| crystal | symmetry | method | result |
|---|---|---|---|
| Sb2Si2O7 | P-3m1 | r2SCAN+rVV10 | volume of the conventional unit cell 190.0 Å³; number of atoms in the cell 11 |
| monoclinic Na2Ga2OSe3 | C2, #5 | PET-OMat-S (machine-learned potential) | cell volume 372.3 Å³; number of atoms in the cell 16 |
| rhombohedral HgCdBr2 | R-3m, #166 | r2SCAN+rVV10 | unit cell volume (hexagonal axes) 370.1 Å³; number of formula units Z 3 |
| rhombohedral Ba2ZnSi | R3m, #160 | DFT-LDA | unit-cell volume (hexagonal axes, Z = 3) 395.3 Å³ |
| trigonal Ba3CoSb2O9 | P-3m1, #164 | r2SCAN+U | cell volume (15 atoms) 205.8 Å³ |
| tetragonal Ni12InSi3 | P4/mmm, #123 | r2SCAN meta-GGA | cell volume V 175.1 Å³; number of atoms in the cell 16; volume per atom 10.94 Å³ |
| rhombohedral LaPdPt2 | R-3m, #166 | DFT (PBEsol) | volume of the unit cell (hexagonal axes) 675.4 Å³; number of formula units Z 9 |
| PbTe2 | I4/mcm | r2SCAN+rVV10 | volume of the conventional unit cell (Z = 4) 396.4 Å³ |
| silicon-I | - | WC | unit cell volume (8 atoms) 160.8 Å³ |
| tetragonal Fe2Co3 | I4/mmm, #139 | DFT (PBE) | unit cell volume 113.8 Å³; number of formula units Z 2; volume per atom 11.38 Å³ |
| monoclinic Y6Ga2O | P2_1/c, #14 | r2SCAN meta-GGA | cell volume V (18 atoms) 448.7 Å³; volume per atom 24.93 Å³ |
| Li5GeN3 | Imm2 | r2SCAN+rVV10 | volume of the conventional unit cell (18 atoms) 160.6 Å³ |
| orthorhombic AgIn2Sn | Cmmm, #65 | DFT-LDA | conventional cell volume (Z = 2) 180.4 Å³ |
| tetragonal Ti2Au | I4/mmm, #139 | r2SCAN+SOC | conventional cell volume 101.5 Å³; number of atoms in the cell 6 |
| orthorhombic CsGeClI2 | Pmmm, #47 | DFT (PBE) | unit cell volume 195.6 Å³; number of formula units Z 1 |
| tetragonal CsK2MnS4 | I-42m, #121 | HSE06 hybrid DFT | volume of the conventional unit cell 531.8 Å³; number of formula units Z 2 |
| wolframite-type zinc molybdate | - | optB86b-vdW | volume of the unit cell 132.1 Å³; number of atoms in the cell 12 |
| Mo2Si3C5 | R3m | DFT (PBEsol) | unit cell volume (hexagonal axes, 30 atoms) 335.3 Å³ |
| hexagonal PtMo2Se2Te4 | P-6m2, #187 | rev-vdW-DF2 | unit cell volume (Z = 1) 224.0 Å³; volume per atom 24.89 Å³ |
| orthorhombic perovskite cadmium titanate | Pnma, #62 | r2SCAN meta-GGA | cell volume V (20 atoms) 219.6 Å³ |
| BeTh(BO3)2 | C2/c | r2SCAN meta-GGA | volume of the unit cell (40 atoms) 412.8 Å³ |
| monoclinic Sc3BiAs4O16 | P2, #3 | SevenNet-0 (machine-learned potential) | cell volume V 281.4 Å³; number of atoms in the cell 24 |
| tetragonal ZrAsP | P4/nmm, #129 | r2SCAN+rVV10 | cell volume 109.0 Å³; number of formula units Z 2 |
| monoclinic SrCH2O3Cl | C2/m, #12 | MACE-MPA-0 (machine-learned potential) | cell volume V 456.0 Å³; number of formula units Z 4; volume per atom 14.25 Å³ |
| CsCl-type PdCu | - | DFT (PBEsol) | cell volume V (2 atoms) 26.01 Å³ |
| Hf3CuSi3 | C2/m | r2SCAN meta-GGA | unit-cell volume 450.8 Å³; number of atoms in the cell 28 |
| orthorhombic LiAuS | Cmme, #67 | SevenNet-0+D3(BJ) (machine-learned potential) | volume of the unit cell 215.8 Å³; number of formula units Z 4 |
| orthorhombic MoPd2Cu | Fmmm, #69 | r2SCAN meta-GGA | cell volume V 226.0 Å³; number of formula units Z 4 |
| cubic LaYRuCu | F-43m, #216 | r2SCAN meta-GGA | conventional cell volume (16 atoms) 345.3 Å³; volume per atom 21.58 Å³ |
| CaCoCrWSe6 | P-31c | r2SCAN meta-GGA | volume of the conventional unit cell 474.2 Å³; number of formula units Z 2 |
| SrMnO(BO3) | Pnma | r2SCAN+U | cell volume V (28 atoms) 331.0 Å³ |
| rock-salt BaO | Fm-3m | AM05 | volume of the conventional unit cell (Z = 4) 169.8 Å³ |